First-principles data

formula & space group & theory & result \\
\hline
Pb$_{4}$SnSe$_{5}$ & I4/mmm, no. 139 & DFT-PBE & conventional cell volume 592.7 Å³; number of formula units Z 2 \\
Na$_{2}$In$_{2}$Se$_{3}$Te & C2, no. 5 & hybrid DFT (HSE06) & conventional cell volume 519.8 Å³; number of formula units Z 2; volume per atom 32.49 Å³ \\
K4TlInCl6 & C2/m & PET-OMAD-S (machine-learned potential) & conventional cell volume (Z = 2) 737.2 Å³; volume per atom 30.72 Å³ \\
Fe$_{4}$Ni$_{5}$Pt$_{2}$ & C2/m, no. 12 & DFT (r2SCAN) & conventional cell volume 266.2 Å³; number of atoms in the cell 22 \\
HfZrSn$_{2}$O$_{6}$ & Pc, no. 7 & r2SCAN+rVV10 & conventional cell volume 299.2 Å³; number of formula units Z 2 \\
ScZnInO4 & R3m & DFT-PBEsol & conventional cell volume (hexagonal axes) 264.6 Å³; number of atoms in the cell 21; volume per atom 12.60 Å³ \\
Sn$_{4}$Zn$_{2}$S$_{3}$Se$_{3}$ & P3m1, no. 156 & DFT-PBEsol & conventional cell volume 346.6 Å³; number of formula units Z 1; volume per atom 28.89 Å³ \\
Zr$_{2}$O & P4$_{2}$/mnm, no. 136 & SevenNet-l3i5 (machine-learned potential) & conventional cell volume 97.30 Å³; number of formula units Z 2 \\
Pb$_{2}$TiO$_{5}$ & Pbam, no. 55 & r2SCAN+rVV10 & conventional cell volume (32 atoms) 450.9 Å³ \\
VNbSe$_{4}$ & P2$_{1}$/c, no. 14 & DFT (r2SCAN) & conventional cell volume 256.0 Å³; number of atoms in the cell 12; volume per atom 21.34 Å³ \\
BaRu2Bi2 & I4/mmm & revPBE & conventional cell volume (10 atoms) 275.1 Å³ \\
Zn$_{24}$V$_{15}$O$_{60}$(AsO$_{4}$) & Cm, no. 8 & DFT (r2SCAN) & conventional cell volume (208 atoms) 2300 Å³ \\
Ti$_{4}$WIn$_{3}$ & P4/mmm, no. 123 & DFT (r2SCAN) & conventional cell volume 146.6 Å³; number of formula units Z 1 \\
Sc$_{2}$Cd & P6$_{3}$/mmc, no. 194 & hybrid DFT (HSE06) & conventional cell volume (6 atoms) 137.7 Å³ \\
BaAl$_{2}$Si$_{2}$ & Pnma, no. 62 & MACE-MPA-0 (machine-learned potential) & conventional cell volume 469.0 Å³; number of atoms in the cell 20 \\
Zn2CrGe2 & Imm2 & DFT-PBEsol & conventional cell volume (10 atoms) 161.2 Å³ \\
Ca$_{2}$AlNbO$_{6}$ & Fm-3m, no. 225 & TM & conventional cell volume 452.0 Å³; number of atoms in the cell 40 \\
NaCaCdBi & F-43m, no. 216 & MS2 & conventional cell volume 446.4 Å³; number of atoms in the cell 16 \\
K$_{2}$PtAs$_{2}$ & Cmcm, no. 63 & r2SCAN+rVV10 & conventional cell volume 545.4 Å³; number of atoms in the cell 20 \\
LiAgPdO2 & Imm2, #44 & SevenNet-0 (machine-learned potential) & conventional cell volume 127.6 Å³; number of atoms in the cell 10; volume per atom 12.76 Å³ \\
monoclinic copper germanium sulphide & - & hybrid DFT (HSE06) & conventional cell volume 446.8 Å³; number of atoms in the cell 24 \\
LiNbCu$_{4}$ & F-43m, no. 216 & DFT-PBEsol & conventional cell volume (Z = 4) 309.8 Å³; volume per atom 12.91 Å³ \\
Cu$_{3}$GeS$_{4}$ & I-42m, no. 121 & DFT (r2SCAN) & conventional cell volume (Z = 2) 287.4 Å³ \\
CZGeSe & I-4, no. 82 & DFT (r2SCAN) & conventional cell volume (16 atoms) 348.2 Å³ \\